First-principles data

[PET-OMat-S (machine-learned potential)] Co4BC (No. 97): unit cell volume (12 atoms) = 102.5 Å³, volume per atom = 8.540 Å³
[r²SCAN] LaY2Au3 (P21/m): conventional cell volume (12 atoms) = 300.6 Å³
[r²SCAN+rVV10] BiPtSe (P213): volume of the unit cell = 271.8 Å³, number of formula units Z = 4
[PET-OMat-S (machine-learned potential)] ZnCd4SeSTe3 (No. 8): volume of the unit cell = 625.8 Å³, number of formula units Z = 2
[r²SCAN] Mg2Zn2S3Te (No. 47): cell volume = 151.5 Å³, number of formula units Z = 1
[GGA-PBEsol] KTe (No. 55): unit cell volume = 272.6 Å³, number of atoms in the cell = 8
[SevenNet-0 (machine-learned potential)] YCu3S3 (No. 148): unit cell volume (hexagonal axes) = 741.0 Å³, number of formula units Z = 6, volume per atom = 17.64 Å³
[r²SCAN+U] MnSiO3 clinopyroxene: cell volume V = 460.4 Å³, number of atoms in the cell = 40, volume per atom = 11.51 Å³